Calculated properties

| Formula | Symmetry | System | Theory | Remark | Photon energy at which absorption reaches 1 per μm [eV] |
|---|---|---|---|---|---|
| Mg7RuMo16O56 | P1 | gap: HSE06, wavelength: 589, thickness: 500 | r²SCAN with independent particles and HSE06's gap, where absorption reaches 1 per μm | by direct transitions alone, 0.13 eV above the indirect gap | 2.45 |
| MoTeSe | P-3m1 | - | r²SCAN with independent particles and HSE06's gap, where absorption reaches 1 per μm | by direct transitions alone, 0.77 eV above the indirect gap | 1.65 |